DFT results

r2SCAN run on tetragonal Y2Au3Al4Si (P-4m2, No. 115) finished: ε″ (interband, 3 eV) = 15, ε″ (interband, 5 eV) = 6.9
r2SCAN run on tetragonal Cu4Zn5 (I4/mmm, No. 139) finished: L* value = 85, a* (CIELAB colour) = 1, CIELAB b* = 2, C* (CIELAB color) = 3
r2SCAN+rVV10 run on tetragonal YSi2 (001)/CaF2 (110), lattice match 2 finished: minimum distance across the interface d_min = 2.15 Å, interface dipole potential = 1.51 eV
r2SCAN run on hexagonal Zr6RuSb2 (P-62m, No. 189) finished: incompressibility = 122 GPa
r2SCAN run on orthorhombic NbMo2Al (Ama2, No. 40) finished: electron-phonon resistivity at 300 K = 94.8 μΩ·cm
r2SCAN run on rhombohedral ordered Cs0.5K0.5Br0.5I0.5 (R3m, No. 160), +2% strain applied along the [0001] axis finished: strain energy per atom = 0.598 meV/atom, tension-positive uniaxial stress = 0.212 GPa
r2SCAN+rVV10 run on monoclinic BaInBi2 (C2/c, No. 15) finished: single-crystal elastic constant C11 = 43.9 GPa, single-crystal elastic constant C12 = 25.2 GPa, single-crystal elastic constant C13 = 15.5 GPa, single-crystal elastic constant C22 = 51.1 GPa, single-crystal elastic constant C23 = 16.0 GPa, single-crystal elastic constant C33 = 75.8 GPa
r2SCAN with HSE06 band edges run on monoclinic RhSbAs (P2_1/c, No. 14), V_As, at the defect's most favorable μ limit finished: defect formation energy of the 0 charge state for EF at the valence band edge = 2.24 eV, defect formation energy of the -1 charge state for EF at the valence band edge = 2.25 eV
r2SCAN run on tetragonal FePtAu2 (P4mm, No. 99) finished: width of the energy range where the principal components of Re ε differ in sign = 0.00 eV, mean imaginary part of the interband dielectric function from 800 to 2500 nm = 35
PET-MAD-S 1.6 (machine-learned potential) run on Ge3Si3C2 (Pm), +1% biaxial strain in the (001) plane finished: strain energy per atom = 2.409 meV/atom, average in-plane stress (tensile positive) = 2.356 GPa
PBEsol run on tetragonal ZrPtCuIn (P4_2/mmc, No. 131) finished: formation energy per atom = -0.56 eV/atom
r2SCAN run on Y4RhIn3 (P4/mmm) finished: ε″ (interband, 3 eV) = 12, ε″ (interband, 5 eV) = 8.8
r2SCAN+DMFT at 600 K, paramagnetic run on Ra4Nb4O11 (P4/mmm) finished: ratio of the DMFT effective mass to the band mass = 1.26, instantaneous local moment from dynamical mean-field theory = 1.545 μ_B, paramagnetic DMFT band gap = 0.0 eV
r2SCAN run on stannite-type Cu2MgSnS4 finished: largest longitudinal component of the piezoelectric stress tensor in any direction = 0.27 C/m², effective d33 along the optimum direction = 3.7 pC/N, largest shear component of the piezoelectric strain tensor = 7.8 pC/N, absolute value of the hydrostatic piezoelectric charge coefficient = 0.0 pC/N, longitudinal g_max = 41.1 mV m/N, max. coupling kt² = 0.7 %
r2SCAN run on hexagonal InTi4N3 (P6_3/mmc, No. 194) finished: incompressibility = 203 GPa
r2SCAN run on orthorhombic TiTa6Rh (Amm2, No. 38) finished: formation energy per atom = -0.19 eV/atom
PBEsol run on cubic ScHfOs2 (Fm-3m, No. 225), (311)-oriented surface finished: work function = 3.60 eV
r2SCAN run on monoclinic TlPuTeO6 (C2/m, No. 12) finished: E(VB) − E(VB−1) in the spin channel of the valence-band maximum = 0.08 eV
r2SCAN+rVV10 run on ZnGaIO6 (P42nm), (110) surface finished: surface semi-local DFT ionization potential (IP) = 8.80 eV, E_vac − E_CBM (semilocal DFT) = 7.41 eV
a fit to the RPA's screening (on r2SCAN's bands) run on Sc2IF5 (Cmmm) finished: screening wavenumber = 1.21 Å⁻¹
MS2 run on tetragonal Ga2BP2As (I-4m2, No. 119) finished: direction-averaged hole mass mh (harmonic mean) = 0.237 m0
HSE06 + SOC run on MgCrO4 (Cmcm), electrons finished: Seebeck coefficient at 900 K and a carrier concentration of 1e+18 cm⁻³ = -818 μV K⁻¹, Seebeck coefficient at 900 K and a carrier concentration of 1e+19 cm⁻³ = -620 μV K⁻¹, Seebeck coefficient at 900 K and a carrier concentration of 1e+20 cm⁻³ = -422 μV K⁻¹, Seebeck coefficient at 900 K and a carrier concentration of 1e+21 cm⁻³ = -231 μV K⁻¹
r2SCAN+rVV10 run on amorphous Sn0.56Si0.2Mg0.19Ga0.05O1.785 (remark: a learned potential made the glass; this method failed its lab check; its conductivities tend to be low) finished: AF thermal conductivity at 100 K = 0.409 W/m-K, AF thermal conductivity at 150 K = 0.556 W/m-K, AF thermal conductivity at 200 K = 0.655 W/m-K, AF thermal conductivity at 250 K = 0.723 W/m-K, AF thermal conductivity at 400 K = 0.830 W/m-K, AF thermal conductivity at 500 K = 0.862 W/m-K
r2SCAN run on monoclinic Ti11S2 (C2/m, No. 12) finished: density = 4.65 g/cm3, energy above the convex hull of competing phases = 47 meV/atom, cohesive energy of the solid = 4.94 eV/atom, DOS at the Fermi level = 0.99 per eV per atom